First-principles data

Q: What does r2SCAN give for InZr3N in #127?
A: The electric field gradient V_zz at In is -7.23 ×10²¹ V/m², the In quadrupolar asymmetry parameter η_Q is 0.82, the magnitude of the In quadrupole coupling constant is 135 MHz, the maximum indium nuclear quadrupole resonance (NQR) frequency is 21.2 MHz, the electric field gradient V_zz at N is 2.76 ×10²¹ V/m² and the N quadrupolar asymmetry parameter η_Q is 0.00.